Simulation summary

Sc₂GaF₉ in P3̄m1 / HSE06 / computed least direct gap 9.11 eV / computed band gap with spin-orbit coupling 9.07 eV
Ba₅Se₄S in Immm / HSE06 / computed least direct gap 2.91 eV / computed band gap with spin-orbit coupling 2.70 eV / computed least direct gap with spin-orbit coupling 2.85 eV